Within r2SCAN+U, Cr3(BO3)2 (C2/m) is found to have a conventional cell volume (Z = 2) of 269.7 Å³. Within r2SCAN+U, NaPb₂PuO₆ (R3, #146) is found to have a unit cell volume (hexagonal axes) of 456.6 Å³, a number of atoms in the cell of 30 and a volume per atom of 15.22 Å³. Within r2SCAN, Ca₂NI (P6₃/mmc, #194) is found to have a volume of the unit cell (8 atoms) of 182.0 Å³. MgHgS2 (P3m1) was studied in PBEsol, where its unit-cell volume equals 191.6 Å³ and its number of formula units Z equals 2. Within HISS, Hg₂MnPN₄ (Fmm2, #42) is found to have a cell volume V (32 atoms) of 402.2 Å³. Hf₂Sn₃S₁₀ (P3̄m1, #164) was studied in r2SCAN+D3(BJ), where its unit cell volume equals 339.7 Å³ and its number of atoms in the cell equals 15. SnNi₃Ge₂ (P6/mmm, #191) was studied in PBEsol, where its conventional cell volume equals 87.69 Å³ and its number of atoms in the cell equals 6. Within PBEsol, In5AlP4Sb2 (Pm) is found to have a unit cell volume (Z = 1) of 329.0 Å³. Within r2SCAN+D3(BJ), VClBr₃ (Pmn2₁, #31) is found to have a volume of the unit cell (Z = 2) of 326.1 Å³. Sr5Ca3CoFe7O24 (Cm) was studied in r2SCAN+U, where its unit cell volume (Z = 2) equals 892.0 Å³. Within BEEF-vdW, CaRhGa₃ (I4mm, #107) is found to have a cell volume of 200.9 Å³ and a number of formula units Z of 2. Ag₂CuAl₃ (P4/mmm, #123) was studied in PBEsol, where its unit-cell volume (6 atoms) equals 91.12 Å³. Within r2SCAN, Ti₈AlGa₅ (C2/m, #12) is found to have a unit cell volume of 438.1 Å³ and a number of formula units Z of 2. Within r2SCAN, Ti₃TaSn₂C₃ (P2₁/m, #11) is found to have a volume of the unit cell (18 atoms) of 254.0 Å³ and a volume per atom of 14.11 Å³. Within r2SCAN+rVV10, FeIn₂O₄(OH) (R3m, #160) is found to have a unit-cell volume (hexagonal axes, Z = 3) of 304.3 Å³ and a volume per atom of 11.27 Å³. In4GaAsBi4 (R3m) was studied in PBEsol, where its unit cell volume (hexagonal axes) equals 1040 Å³ and its number of atoms in the cell equals 30.